Th<sub>2</sub>Ta<sub>6</sub>O<sub>19</sub> (P6<sub>3</sub>/mcm); r2SCAN; conduction-band effective mass 2.20 m_0
BaSr<sub>3</sub>C<sub>8</sub> (C2); LDA (remark: doubtful: the cell isn't fully relaxed); conduction-band effective mass 0.49 m_0
Nb3Ni5Sb5 (C2); HSE06 (remark: doubtful); conduction-band effective mass 0.91 m_0
AgInHfTe<sub>3</sub> (Cmcm); r2SCAN+rVV10; conduction-band effective mass 0.37 m_0
Ba<sub>2</sub>Zr<sub>3</sub>O<sub>8</sub> (C2/m); PBEsol; conduction-band effective mass 1.27 m_0
CsMgPO4 (P21/c); r2SCAN; conduction-band effective mass 0.47 m_0
Na<sub>2</sub>ZnSi<sub>2</sub>O<sub>6</sub> (Fdd2); r2SCAN; conduction-band effective mass 0.48 m_0
Tl<sub>3</sub>Mn<sub>2</sub>PaS<sub>6</sub> (C2/m); r2SCAN; conduction-band effective mass 0.92 m_0
LiGaGeSe<sub>4</sub> (I-4); HSE06; conduction-band effective mass 0.60 m_0
Pb<sub>5</sub>GeO<sub>8</sub> (P-1); rev-vdW-DF2 (remark: doubtful); conduction-band effective mass 1.48 m_0
AuTc(PO<sub>4</sub>)<sub>2</sub> (P-1); r2SCAN; conduction-band effective mass 5.60 m_0
Sr<sub>3</sub>CaMnO<sub>6</sub> (R-3c); r2SCAN+U; conduction-band effective mass 6.10 m_0